Simulation summary

| Compound | Space group | System | measured | Functional | Remark | Result |
|---|---|---|---|---|---|---|
| Al2SbAs | P-4m2, #115 | - | - | r²SCAN+rVV10 | - | B 65.9 GPa |
| Ca2Cu4InGa3 | P-4m2 | - | - | r²SCAN | - | In quadrupolar coupling constant CQ (absolute value) 132 MHz; max. NQR freq. (In) 21.9 MHz |
| CrRu3Si2 | P4/mmm, #123 | - | - | r²SCAN | - | average volume per atom 12.7 Å^3/atom |
| strontium metatantalate | Pnma, #62 | - | - | HSE06, of the electrons alone, at long wavelengths | - | birefringence 0.157; refraction index 2.045 |
| orthorhombic AlGaN2(010) [wurtzite (10-10)]/tetragonal TbPO4(110) junction | - | - | - | r²SCAN+rVV10 with HSE06 band edges | 4f levels left out | valence band lineup (AlGaN2 measured from TbPO4) 2.03 eV; conduction band lineup (AlGaN2 measured from TbPO4) -1.49 eV |
| C4H6Cl4N2Te | P-1, #2 | - | - | r²SCAN+rVV10 | - | hull distance 273 meV per atom; E_coh 3.91 eV atom⁻¹; mass per unit volume 2.22 g cm⁻³; ΔEf with SOC -0.247 eV atom⁻¹ |
| CsRb2Tl3Br6 | C2/m, #12 | - | - | r²SCAN+rVV10 | - | me* (DOS) 0.47 m0; CB effective density of states at 300 K 8.1e+18 per cm³; energy difference between the first and second conduction bands 0.56 eV; hole effective mass mh* 2.4 m0; mh* (DOS) 3.7 m0; NV (300 K) 1.8e+20 per cm³ |
| La3ONS2 | C2/m, #12 | carbon on the oxygen site, optimal growth conditions for forming the defect | - | r²SCAN with HSE06 band edges | further charges may be stable | formation energy at the VBM for charge state +4 -5.23 eV; formation energy at the VBM for charge state +3 -3.23 eV; formation energy at the VBM for charge state +2 -1.82 eV; formation energy at the VBM for charge state +1 0.38 eV; formation energy at the VBM for charge state 0 3.25 eV; formation energy at the VBM for charge state -1 4.98 eV |
| Sr2Pd2GaAl | Ibam, #72 | - | - | r²SCAN | - | reflectivity for light of wavelength 450 nm 54 %; reflectivity for light of wavelength 550 nm 67 %; reflectivity for light of wavelength 633 nm 68 %; reflectivity for light of wavelength 650 nm 68 % |
| Ag2Zn(SCN)4 | C2/c, #15 | - | - | r²SCAN | - | average QTAIM charge of Ag 0.47 e; average QTAIM charge of Zn 1.39 e; average QTAIM charge of C 0.61 e; average QTAIM charge of N -1.41 e; average QTAIM charge of S 0.22 e |
| Sn2SeTe | Cm, #8 | uniaxial ε_[100] = +1%, ε⊥ = 0 | - | r²SCAN | - | calculated minimum direct energy gap 0.869 eV |
| Mg6NiMnO8 | P4/mmm, #123 | - | - | r²SCAN+U | - | O c-axis RMS displacement at 298 K 0.065 angstrom; rms displacement of O perpendicular to c at 298 K 0.066 angstrom |
| defect chalcopyrite ZnGa2Te4 | I-4 | Te vacancy | - | r²SCAN+rVV10 with HSE06 band edges | - | number of unpaired electrons (q = +2) 0.00; number of unpaired electrons (q = 0) 0.00; number of unpaired electrons (q = -1) 1; number of unpaired electrons (q = -2) 0.00 |
| TiV2Ir9 | P4/mmm | - | - | r²SCAN | - | shear modulus of elasticity 220 GPa; Young's modulus 542 GPa; Poisson ratio 0.23; mass per unit volume 18.6 g cm⁻³; B 338 GPa; Ranganathan–Ostoja-Starzewski anisotropy index 0.39 |
| Zr4GaGe7 | I-4m2, #119 | - | - | r²SCAN | - | first-neighbor distance r(Ge–Ge) 2.61 angstrom; dNN(Ga–Ge) 2.68 angstrom; dNN(Zr–Ge) 2.75 angstrom |
| BaCoIrGe2 | I-4m2, #119 | - | - | r²SCAN | - | DOS at the Fermi level (SOC included) 0.26 per eV per atom |
| Mn2Nb3VO12 | Pc, #7 | - | - | HSE06 | - | calculated band-gap energy 2.25 eV |
| La4AuSe2S | P2/m, #10 | - | - | r²SCAN+rVV10 | - | λ at the reflectance dip 470 nm; reflectance at the dip minimum 17 % |
| VIr5 | Cmmm, #65 | - | - | r²SCAN | - | elastic constant C11 578 GPa; elastic constant C12 246 GPa; elastic constant C13 250 GPa; elastic constant C22 588 GPa; elastic constant C23 228 GPa; elastic constant C33 582 GPa |
| Si4GeSn3 | Cmm2, #35 | - | - | PET-MAD-S 1.6 (machine-learned potential) | - | minimum optical phonon frequency ω_min at the Γ point (imaginary modes negative) 63.20 cm-1 |
| Ba2Mn3Sb2O2 | I4/mmm, #139 | - | - | r²SCAN | - | K0 55 GPa |
| TiNb4Mo5 | P4/mmm, #123 | - | - | r²SCAN | - | elastic constant C11 351 GPa; elastic constant C12 145 GPa; elastic constant C13 148 GPa; elastic constant C33 348 GPa; elastic constant C44 35.5 GPa; elastic constant C66 42.4 GPa |
| Ta6MoOs | I4/mmm, #139 | recoil-free γ-ray resonance absorption by osmium-189 | - | r²SCAN | - | δ(Os) relative to the ¹⁸⁹Ir source -1.02 mm/s |
| Ba4PtAg2 | P-1, #2 | neutral silver-on-platinum antisite defect, 35-atom simulation cell, with respect to the elemental phases | - | HSE06 | doubtful: it includes the strain energy of another functional's geometry | E_form 1.75 eV |
| Pb3In2Zn2P4 | P-3m1, #164 | - | - | PET-OMat-S (machine-learned potential) | - | K0 49 GPa |
| C10H20N6NiO8S2 | P-1, #2 | - | - | r²SCAN+rVV10 | - | hull distance 154 meV per atom; E_coh 4.47 eV atom⁻¹; mass per unit volume 1.90 g cm⁻³ |
| LaZnRhGe2 | I-4m2, #119 | - | - | r²SCAN | - | length of lattice vector a 4.207 angstrom; c 10.71 angstrom |
| ferroelectric orthorhombic hafnium oxide | - | tungsten on the hafnium site | - | HSE06 | further charges may be stable | luminescence band width at 300 K for capture of a hole by the defect with charge 0 0.66 eV |
| CaPdAgSi2 | I-4m2, #119 | - | - | r²SCAN | - | average volume per atom 18.1 Å^3/atom |
| Y10NiAl3 | P6_3/mmc, #194 | (0001) surface plane, outermost layer Y, subsurface 3 Y | - | r²SCAN | - | WF 2.96 eV |
| SiO2 | Ibam | -1.2% uniaxial strain along [100] | unstrained SiO2 (amorphous): electronic permittivity = 2.25; unstrained SiO2 (amorphous, fused silica): refractive index = 1.484 (at 313.2 nm) | r²SCAN | - | minimum optical phonon frequency ω_min at the Γ point (imaginary modes negative) -43.64 cm-1; average electronic part of the relative permittivity 2.362; mean long-wavelength refractive index 1.537 |
| monoclinic zirconia | - | complex of scandium on the zirconium site and chlorine on the oxygen site | - | PBE0 | the host may rearrange around Cl_O(+3) | pair binding energy (energy cost of separating the pair) for (Cl_O–Sc_Zr)²⁺ from Cl_O³⁺ + Sc_Zr⁻ 1.37 eV |